Calculated properties

NiCr$_{2}$S$_{4}$ (space group Fd$\bar{3}$m) by DFT (r2SCAN) -> absorption of a small sphere in water (400 to 700 nm) 9.9 μm²/μm³, absorption of a small sphere in water (700 to 1350 nm) 7.4 μm²/μm³
TaNbW (space group Fmm2) by DFT (r2SCAN) -> bulk modulus 223 GPa
Mg$_{3}$GaBi$_{2}$ (space group C2/m) by r2SCAN+rVV10 -> elastic constant (C44) 18.5 GPa, elastic constant (C55) 9.9 GPa, elastic constant (C66) 11.7 GPa, elastic constant (C15) 5.4 GPa, elastic constant (C25) 1.2 GPa, elastic constant (C35) -15.1 GPa
Y$_{2}$Pt$_{3}$AuGa$_{4}$ (space group P$\bar{4}$m2) by DFT (r2SCAN) -> colour CIELAB (L*) 79, colour CIELAB (a*) 2, colour CIELAB (b*) 10, colour CIELAB (C*) 10
amorphous Al2O3, Si on Al's site by hybrid DFT (HSE06) (remark: this method failed its lab check; a learned potential made the glass) -> standard deviation over sites of the transition level above valence band (+1/0) 0.37 eV, standard deviation over sites of the transition level above valence band (0/-1) 0.60 eV, standard deviation over sites of the transition level above valence band (+1/-1) 0.38 eV
NbPdSe$_{5}$ (space group Cmcm) by hybrid DFT (HSE06) -> computed band gap 0.00 eV
γ-Y2Si2O7 (space group P21/c), Y vacancy by r2SCAN with HSE06 band edges -> transition level above valence band (-2/-3) 2.84 eV, transition level below conduction band (-2/-3) 3.89 eV
K$_{2}$URuO$_{6}$ (space group Fm$\bar{3}$m) by DFT (r2SCAN) -> reflectance (450 nm) 25 %, reflectance (550 nm) 23 %, reflectance (633 nm) 18 %, reflectance (650 nm) 21 %